Task: estimate the DFT-r2SCAN result for CeTaO4 (Cmc21).
Answer: calculated density 7.86 g/cm³, ΔE vs. competing phases 13 meV atom⁻¹ and cohesion energy 7.36 eV atom⁻¹

Task: estimate the r²SCAN+rVV10 result for BaLiPo3 (No. 63).
Answer: calculated density 7.42 g/cm³, ΔE vs. competing phases 10 meV atom⁻¹, cohesion energy 3.28 eV atom⁻¹ and electronic density of states at the Fermi level N(E_F) 0.15 per eV per atom

Task: estimate the DFT-PBEsol result for Sr4Te3S (Pm-3m).
Answer: calculated density 4.668 g/cm³, average nearest-neighbor distance 3.241 Å, a 6.481 Å, average bond length from S to its 6 closest atoms 3.241 Å and average bond length from Te to its 6 closest atoms 3.241 Å

Task: estimate the r²SCAN+U result for Co9O10 (No. 5).
Answer: calculated density 4.90 g/cm³ and ΔE vs. competing phases 110 meV atom⁻¹

Task: estimate the r²SCAN+rVV10 result for CsPbBr3 (P-1).
Answer: calculated density 4.81 g/cm³, ΔE vs. competing phases 44 meV atom⁻¹ and cohesion energy 3.11 eV atom⁻¹
When CsPbBr3 (orthorhombic, Pnma) is measured, the density is 4.86 g/cm³.

Q: What does DFT-r2SCAN give for CdOs2ZrSc2 (No. 123)?
A: The calculated density is 10.00 g/cm³, the cohesion energy is 5.70 eV atom⁻¹ and the electronic density of states at the Fermi level N(E_F) is 0.40 per eV per atom.

Q: What does DFT-r2SCAN give for Sr2HfReO6 (P-62c)?
A: The calculated density is 7.91 g/cm³, the ΔE vs. competing phases is 43 meV atom⁻¹ and the cohesion energy is 6.42 eV atom⁻¹.

Task: estimate the DFT-PBE result for WTa4C5 (No. 87).
Answer: calculated density 14.54 g/cm³, ΔE vs. competing phases 83 meV atom⁻¹, cohesion energy 8.45 eV atom⁻¹ and electronic density of states at the Fermi level N(E_F) 0.36 per eV per atom